DFT results

P3221 SiO2(10-11) on P-4m2 InGaAs2(100) [zincblende (110)], fit 2 by r2SCAN+rVV10 -> shortest nearest-neighbor distance across the interface 1.81 angstrom
film of Pt(100) on SrZnF4(001) by r2SCAN+rVV10 -> shortest nearest-neighbor distance across the interface 2.37 angstrom, interface dipole potential step ΔV 0.817 eV
film of MnPt(110) on SrNb2O6(010) by r2SCAN+rVV10 -> shortest nearest-neighbor distance across the interface 1.90 angstrom, interface dipole potential step ΔV 0.85 eV
film of cubic CdSe(110) on SiO2(100) [P4_12_12] by r2SCAN+rVV10 -> shortest nearest-neighbor distance across the interface 2.12 angstrom
film of ErSb(100) on In4Se3(010) by r2SCAN+rVV10 -> shortest nearest-neighbor distance across the interface 2.92 angstrom, interface dipole potential step ΔV -0.26 eV
film of SiO2(100) [P4_12_12] on AlP(110) by r2SCAN+rVV10 -> shortest nearest-neighbor distance across the interface 1.74 angstrom
film of Ra(110) on AgI(110) by r2SCAN+rVV10 -> shortest nearest-neighbor distance across the interface 3.26 angstrom, interface dipole potential step ΔV -2.18 eV
film of Au(100) on Pb2O3(10-1) by r2SCAN+rVV10 -> shortest nearest-neighbor distance across the interface 2.20 angstrom, interface dipole potential step ΔV -0.0506 eV
film of Cu3Sn(100) on BAs(110) by r2SCAN+rVV10 -> shortest nearest-neighbor distance across the interface 2.14 angstrom, interface dipole potential step ΔV -0.30 eV
film of Ta2Se(001) on NaHoS2(0001) by r2SCAN+rVV10 -> shortest nearest-neighbor distance across the interface 2.92 angstrom, interface dipole potential step ΔV 0.665 eV
film of Sb(01-15) on PrNbO4(22-1) by r2SCAN+rVV10 -> shortest nearest-neighbor distance across the interface 2.38 angstrom, interface dipole potential step ΔV -0.17 eV
film of Zn(0001) on Sn2S3(001) by r2SCAN+rVV10 -> shortest nearest-neighbor distance across the interface 2.40 angstrom, interface dipole potential step ΔV -0.44 eV
I4/mmm TiAl3(101) on P42/mnm SnO2(101) by r2SCAN+rVV10 -> shortest nearest-neighbor distance across the interface 1.75 angstrom, interface dipole potential step ΔV -1.14 eV
film of Pd4Se(110) on HoNiSb(110) by r2SCAN+rVV10 -> shortest nearest-neighbor distance across the interface 2.52 angstrom, interface dipole potential step ΔV 1.02 eV
film of ScGe(010) on RbNdS2(10-14) by r2SCAN+rVV10 -> shortest nearest-neighbor distance across the interface 2.64 angstrom, interface dipole potential step ΔV 0.51 eV
Fm-3m Pt(100) on P4/nmm PbClF(001) by r2SCAN+rVV10 -> shortest nearest-neighbor distance across the interface 2.36 angstrom, interface dipole potential step ΔV 0.34 eV
film of WSi2(001) on BaTiF6(10-10) by r2SCAN+rVV10 -> shortest nearest-neighbor distance across the interface 1.75 angstrom, interface dipole potential step ΔV 0.08 eV
film of RuAl(110) on As2Te3(001) by r2SCAN+rVV10 -> shortest nearest-neighbor distance across the interface 2.31 angstrom, interface dipole potential step ΔV 0.717 eV
Pnma ZrPtGe(001) on C2/c YNbO4(22-1) by r2SCAN+rVV10 -> shortest nearest-neighbor distance across the interface 2.18 angstrom, interface dipole potential step ΔV 0.137 eV
film of Ni(111) on NiO(100) by r2SCAN+rVV10 -> shortest nearest-neighbor distance across the interface 2.06 angstrom, interface dipole potential step ΔV 1.10 eV
film of HoHg(110) on Sr2GeSe4(100), fit 2 by r2SCAN+rVV10 -> shortest nearest-neighbor distance across the interface 2.69 angstrom, interface dipole potential step ΔV 0.554 eV
film of Ru(0001) on InGaZnO4(11-20) by r2SCAN+rVV10 -> shortest nearest-neighbor distance across the interface 2.11 angstrom, interface dipole potential step ΔV 0.856 eV
film of LaPt2(110) on P(010) by r2SCAN+rVV10 -> shortest nearest-neighbor distance across the interface 2.26 angstrom, interface dipole potential step ΔV -0.84 eV
film of NbRuSb(110) on Cu2O(110) by r2SCAN+rVV10 -> shortest nearest-neighbor distance across the interface 2.08 angstrom
film of Ta(110) on AlF3(10-14), fit 2 by r2SCAN+rVV10 -> shortest nearest-neighbor distance across the interface 2.19 angstrom, interface dipole potential step ΔV -1.91 eV
film of BaF2(110) on BiAlO3(11-20) by r2SCAN+rVV10 -> shortest nearest-neighbor distance across the interface 2.14 angstrom
film of tetragonal YSi2(103) on BaGeO3(001) by r2SCAN+rVV10 -> shortest nearest-neighbor distance across the interface 2.20 angstrom, interface dipole potential step ΔV 2.27 eV
P-6m2 TaN(10-10) on Pnnm OsP2(101) by r2SCAN+rVV10 -> shortest nearest-neighbor distance across the interface 1.80 angstrom, interface dipole potential step ΔV 1.23 eV
film of CuAl2(101) on BeSe(110) by r2SCAN+rVV10 -> shortest nearest-neighbor distance across the interface 2.28 angstrom, interface dipole potential step ΔV 0.168 eV
R-3m PdCoO2(0001) on R-3m Bi2GeTe4(0001) by r2SCAN+rVV10 -> shortest nearest-neighbor distance across the interface 2.47 angstrom
Cmmm BiTi8O7(010) on Pnnm RuP2(010) by r2SCAN+rVV10 -> shortest nearest-neighbor distance across the interface 2.50 angstrom, interface dipole potential step ΔV -1.99 eV
film of TaAs(001) on TeO2(100) by r2SCAN+rVV10 -> shortest nearest-neighbor distance across the interface 1.90 angstrom